{"formula": "V2BN", "sg": "No. 63", "xc": "r2SCAN+rVV10", "volume of the conventional unit cell [Å³]": 139.4, "number of formula units Z": 4}
{"formula": "β-Ti", "xc": "GFN1-xTB (tight binding)", "volume of the conventional unit cell (2 atoms) [Å³]": 35.60}